Computed values

With r2SCANh+SOC, we obtain for Sn3MgSe2Te2 (space group R3m) a unit cell volume (hexagonal axes, 24 atoms) of 699.9 Å³.
With DFT (r2SCAN), we obtain for Cu₃Ni₅ (space group Cmmm, No. 65) a unit cell volume (Z = 2) of 172.9 Å³.